r²SCAN+rVV10 predicts that Mg2SiSe4 (I-42m) has a volume of the unit cell of 371.7 Å³ and a number of atoms in the cell of 14.

DFT (LDA) predicts that TlY3P4 (Pm-3m) has a unit cell volume of 174.1 Å³ and a number of atoms in the cell of 8.

MACE-MPA-0 (machine-learned potential) predicts that Co2RhIr (R-3m) has a volume of the unit cell (hexagonal axes, 12 atoms) of 155.8 Å³ and a volume per atom of 12.98 Å³.

DFT-PBEsol gives Sn2InY (P4/mmm) a unit cell volume (4 atoms) of 98.56 Å³.

rev-vdW-DF2 predicts that HfPtSe3Te (Pm) has a unit cell volume (Z = 2) of 293.3 Å³.

PET-OMAD-S (machine-learned potential) gives TaNbRu2Sb2 (P-4m2) a unit cell volume of 114.8 Å³ and a number of formula units Z of 1.

DFT-PBEsol predicts that Ga3InP4 (P3m1) has a unit cell volume (16 atoms) of 341.9 Å³.

SG4 gives Ru6PtNi (P4/nmm) a conventional cell volume (Z = 2) of 211.4 Å³.